r²SCAN+rVV10 predicts that Tl₃SbO₃ (P6₃mc, #186) has a conventional cell volume (14 atoms) of 293.2 Å³.

DFT (PBE) predicts that RhRu₂Ni (P3m1, #156) has a conventional cell volume of 53.04 Å³, a number of atoms in the cell of 4 and a volume per atom of 13.26 Å³.

r2SCAN meta-GGA predicts that GaB (Fmmm, #69) has a conventional cell volume of 189.8 Å³ and a number of atoms in the cell of 16.

r²SCAN+rVV10 predicts that La₂MgPdO₆ (R-3, #148) has a conventional cell volume (hexagonal axes, 30 atoms) of 363.6 Å³ and a volume per atom of 12.12 Å³.

r2SCAN meta-GGA gives Sr₇Pa₄MoF₄₄ (P1, #1) a conventional cell volume of 882.0 Å³ and a number of atoms in the cell of 56.

r²SCAN+rVV10 gives NiAuIn₄ (P4/mmm, #123) a conventional cell volume of 126.8 Å³, a number of formula units Z of 1 and a volume per atom of 21.13 Å³.

DFT (PBE) predicts that Tm₃O₃(BO₃) (P2₁/m, #11) has a conventional cell volume of 246.8 Å³ and a number of atoms in the cell of 20.

PET-OMat-S (machine-learned potential) predicts that TaWMo2C4 (P3m1) has a conventional cell volume of 85.77 Å³ and a number of formula units Z of 1.